Mg3IrPt2 (space group Cmmm) was studied in DFT (r2SCAN), where its interband imaginary permittivity ε″ at 3 eV equals 9.0 and its interband imaginary permittivity ε″ at 5 eV equals 5.5.
Within DFT (r2SCAN), SrNi2P2 (space group P4/nmm) is found to have an interband imaginary permittivity ε″ at 3 eV of 6.0 and an interband imaginary permittivity ε″ at 5 eV of 8.9.
Ca3Cu4Sn4 (space group Immm) was studied in DFT (r2SCAN), where its interband imaginary permittivity ε″ at 3 eV equals 16 and its interband imaginary permittivity ε″ at 5 eV equals 6.0.
Cu5Zn7 (space group C2/m) was studied in DFT (r2SCAN), where its interband imaginary permittivity ε″ at 0.5 eV equals 113, its interband imaginary permittivity ε″ at 0.75 eV equals 47, its interband imaginary permittivity ε″ at 1 eV equals 23, its interband imaginary permittivity ε″ at 1.25 eV equals 12, its interband imaginary permittivity ε″ at 1.5 eV equals 7.7 and its interband imaginary permittivity ε″ at 2 eV equals 7.9.
Within DFT (r2SCAN), NiCuAl (space group Pnma) is found to have an interband imaginary permittivity ε″ at 3 eV of 9.0 and an interband imaginary permittivity ε″ at 5 eV of 8.3.
La3CSb (space group P6_3/mmc) was studied in r²SCAN+rVV10, where its interband imaginary permittivity ε″ at 0.5 eV equals 34, its interband imaginary permittivity ε″ at 0.75 eV equals 30, its interband imaginary permittivity ε″ at 1 eV equals 22, its interband imaginary permittivity ε″ at 1.25 eV equals 15, its interband imaginary permittivity ε″ at 1.5 eV equals 9.6 and its interband imaginary permittivity ε″ at 2 eV equals 10.
PdAg8 (space group I4/mmm) was studied in DFT (r2SCAN), where its interband imaginary permittivity ε″ at 3 eV equals 3.7 and its interband imaginary permittivity ε″ at 5 eV equals 4.2.
Y3Au4Al4 (space group Immm) was studied in DFT (r2SCAN), where its interband imaginary permittivity ε″ at 3 eV equals 13 and its interband imaginary permittivity ε″ at 5 eV equals 7.5.